Simulation summary

AcBiO₄ in P2₁/c by r²SCAN → cell volume V 378.2 Å³, number of atoms in the cell 24
Ca₄AuSb₃ in P2₁2₁2₁ by r²SCAN → cell volume V 921.0 Å³, number of atoms in the cell 32
Ti₆CuTe₂ in P6̄2m by SG4 → cell volume V (Z = 1) 154.3 Å³, volume per atom 17.15 Å³
Na4LiIO6 in C2/m by r²SCAN → cell volume V 280.1 Å³, number of formula units Z 2
Cm₂Sn₂O₇ in Fd3̄m by r²SCAN → cell volume V 1185 Å³, number of atoms in the cell 88
MgCd4O5 in I-4 by HSE06 → cell volume V (20 atoms) 305.8 Å³, volume per atom 15.29 Å³
ThSe in P4/nmm by r2SCAN+rVV10 → cell volume V 104.1 Å³, number of atoms in the cell 4
Cs₂AgRhF₆ in Fm3̄m by HSE06 → cell volume V (Z = 4) 714.5 Å³
CrSi2-type TaGe₂ by PBEsol → cell volume V (9 atoms) 142.3 Å³
CdSn2MgO4 in Imm2 by PBE → cell volume V (16 atoms) 291.9 Å³
Mg₂Cu₃Be in P6₃/mmc by r²SCAN → cell volume V (Z = 2) 159.7 Å³
SrAu₂Si₂ in I4/mmm by PBEsol → cell volume V (10 atoms) 201.9 Å³
Cr12IrRh3 in Fm-3 by SevenNet-l3i5 (machine-learned potential) → cell volume V (Z = 4) 797.5 Å³, volume per atom 12.46 Å³
Pt₄Pd₃Al in I4/mmm by PBEsol → cell volume V (16 atoms) 233.3 Å³
ordered Cs₁.₅K₁.₅H₂F in C2 by r2SCAN+D3(BJ)-ATM+SOC → cell volume V (24 atoms) 608.0 Å³
Cu3Au-type Pt₃Pb by PET-OMat-S (machine-learned potential) → cell volume V 70.34 Å³, number of formula units Z 1